DFT results

Q: What does r2SCAN give for monoclinic CaLa2B10O19 [#5] (at 300 K)?
A: The frequency below which heat is carried (50%) is 70 cm-1 and the frequency below which heat is carried (90%) is 247 cm-1.

Q: What does r2SCAN give for tetragonal BaScSe2F [#123] (at 300 K)?
A: The frequency below which heat is carried (50%) is 128 cm-1 and the frequency below which heat is carried (90%) is 245 cm-1.

Q: What does r2SCAN give for Ca4AsNSe [I4mm] (at 300 K)?
A: The frequency below which heat is carried (50%) is 52 cm-1 and the frequency below which heat is carried (90%) is 361 cm-1.

Q: What does r2SCAN+U give for BaCo4Sb2O12 [I4/m] (at 600 K)?
A: The frequency below which heat is carried (50%) is 76 cm-1 and the frequency below which heat is carried (90%) is 281 cm-1.

Task: estimate the r2SCAN+U result for rhombohedral Ni3TeO6 [#146] (at 600 K).
Answer: frequency below which heat is carried (50%) 80 cm-1 and frequency below which heat is carried (90%) 156 cm-1

Task: estimate the r2SCAN result for monoclinic Cu2Al6O5(BO3)4 [#8] (at 300 K).
Answer: frequency below which heat is carried (50%) 64 cm-1 and frequency below which heat is carried (90%) 389 cm-1

Q: What does r2SCAN+U give for BiCoO(PO4) [P21/c] (at 300 K)?
A: The frequency below which heat is carried (50%) is 43 cm-1 and the frequency below which heat is carried (90%) is 172 cm-1.

Task: estimate the r2SCAN result for triclinic CuTa2O6 [#2] (at 300 K).
Answer: frequency below which heat is carried (50%) 62 cm-1 and frequency below which heat is carried (90%) 234 cm-1

Q: What does r2SCAN+U give for BaNiF5 [P212121] (at 600 K)?
A: The frequency below which heat is carried (50%) is 44 cm-1 and the frequency below which heat is carried (90%) is 100 cm-1.

Task: estimate the r2SCAN+rVV10 result for monoclinic RhTeCl [#12] (at 600 K).
Answer: frequency below which heat is carried (50%) 56 cm-1 and frequency below which heat is carried (90%) 100 cm-1

Q: What does r2SCAN+rVV10 give for tetragonal AgInGeSe4 [#82] (at 300 K)?
A: The frequency below which heat is carried (50%) is 25 cm-1 and the frequency below which heat is carried (90%) is 50 cm-1.

Q: What does r2SCAN+rVV10 give for Ba2CaGa2P4 [C2/m] (at 300 K)?
A: The frequency below which heat is carried (50%) is 47 cm-1 and the frequency below which heat is carried (90%) is 136 cm-1.

Task: estimate the r2SCAN+rVV10 result for monoclinic Tl2B2Se7 [#15] (at 600 K).
Answer: frequency below which heat is carried (50%) 20 cm-1 and frequency below which heat is carried (90%) 107 cm-1

Q: What does r2SCAN give for CuAl2-type FeGe2 (at 600 K)?
A: The frequency below which heat is carried (50%) is 78 cm-1 and the frequency below which heat is carried (90%) is 197 cm-1.

Q: What does r2SCAN give for tetragonal ErSF [#129] (at 600 K)?
A: The frequency below which heat is carried (50%) is 68 cm-1 and the frequency below which heat is carried (90%) is 247 cm-1.

Q: What does r2SCAN+rVV10 give for orthorhombic Rb2PtS2 [#71] (at 600 K)?
A: The frequency below which heat is carried (50%) is 49 cm-1 and the frequency below which heat is carried (90%) is 147 cm-1.

Task: estimate the r2SCAN result for orthorhombic Ca2ZnAs2 [#36] (at 600 K).
Answer: frequency below which heat is carried (50%) 49 cm-1 and frequency below which heat is carried (90%) 143 cm-1

Q: What does r2SCAN give for cubic Ru3Sn7 [#229] (at 600 K)?
A: The frequency below which heat is carried (50%) is 41 cm-1 and the frequency below which heat is carried (90%) is 96 cm-1.

Task: estimate the r2SCAN result for FeGa2Se4 [P-42m] (at 600 K).
Answer: frequency below which heat is carried (50%) 43 cm-1 and frequency below which heat is carried (90%) 91 cm-1

Q: What does r2SCAN give for tetragonal CaAl2SiO4(OH)4 [#88] (at 300 K)?
A: The frequency below which heat is carried (50%) is 91 cm-1.

Q: What does r2SCAN+U give for orthorhombic CrAsO4 [#62] (at 300 K)?
A: The frequency below which heat is carried (50%) is 77 cm-1 and the frequency below which heat is carried (90%) is 182 cm-1.

Task: estimate the r2SCAN result for monoclinic BiCdS2Br [#12] (at 300 K).
Answer: frequency below which heat is carried (50%) 33 cm-1 and frequency below which heat is carried (90%) 125 cm-1

Q: What does r2SCAN give for orthorhombic Y3Ge5 (at 300 K)?
A: The frequency below which heat is carried (50%) is 41 cm-1 and the frequency below which heat is carried (90%) is 138 cm-1.